Sc<sub>2</sub>MgTiN (P4/mmm, no. 123)
functional: r²SCAN
G-modulus: 82.3 GPa
elastic modulus: 198 GPa
Poisson ratio: 0.20
crystal density: 3.44 g cm⁻³
bulk modulus: 110 GPa
A^U: 0.14

PbTiO3/CaZrO3 on PbTiO3(001)
functional: a dielectric-dependent hybrid + SOC
remark: this method failed a lab check: barrier for electrons
conduction band offset ΔE<sub>c</sub> (positive if lower in PbTiO<sub>3</sub>): 2.31 eV

TiAgCo<sub>4</sub> (F-43m, no. 216)
functional: GGA-PBEsol
remark: doubtful
B<sub>0</sub>: 186 GPa

In3GaAs4 (I4/mmm), +0.8% biaxial strain in the (001) plane
functional: r²SCAN
density of states N(E) averaged over approximately E<sub>F</sub> ± 0.2 eV: 0.544 states/eV per atom
ΔE vs. the undeformed cell: 1.458 meV atom⁻¹
mean in-plane stress σ<sub>∥</sub> (positive = tensile): 1.302 GPa

C<sub>4</sub>H<sub>4</sub>CdN<sub>4</sub>O<sub>6</sub> (P2<sub>1</sub>/c, no. 14)
functional: HSE
calculated smallest direct gap: 4.26 eV
calculated electronic band gap E<sub>g</sub> with SOC included: 4.26 eV

Ca<sub>2</sub>RhNbO<sub>6</sub> (P2<sub>1</sub>/c, no. 14), at a temperature of 300 K
functional: r²SCAN
cutoff frequency for 50% of the phonon heat transport: 79 cm⁻¹
cutoff frequency for 90% of the phonon heat transport: 224 cm⁻¹

SrCa3Pd8 (R3m)
functional: r²SCAN
elastic modulus c<sub>11</sub>: 155 GPa
elastic modulus c<sub>12</sub>: 76.3 GPa
elastic modulus c<sub>13</sub>: 70.4 GPa
elastic modulus c<sub>33</sub>: 161 GPa
elastic modulus c<sub>44</sub>: 34.0 GPa
elastic modulus c<sub>14</sub>: -8.5 GPa

α-NaFeO2 (R-3m), (10-14) surface, ending in O over NaFe, from the bulk band edges
functional: HSE
surface electron affinity: 2.6 eV